Computed values

Formula & Space group & Case & Method & Result \\
\hline
ordered Sc$_{0.5}$Al$_{0.5}$N & P4/mmm, No. 123 & ε_[110] = -0.5%, uniaxial & PBEsol on HSE06 bands with spin–orbit coupling & hole mobility μ$_h$ at 300 K (averaged over directions) 288.8 cm²/(V s); hole mobility along the stress direction at 300 K 415.4 cm²/(V s); average hole mobility perpendicular to the stress at 300 K 225.4 cm²/(V s) \\
AlCaSiH & P3m1, No. 156 & -3% (0001) biaxial strain & PBEsol on HSE06 bands with spin–orbit coupling & hole mobility μ$_h$ at 300 K (averaged over directions) 291.3 cm²/(V s); average hole drift mobility in the plane of strain at 300 K 327.1 cm²/(V s); hole mobility μ$_h$ normal to the plane of strain at 300 K 219.7 cm²/(V s) \\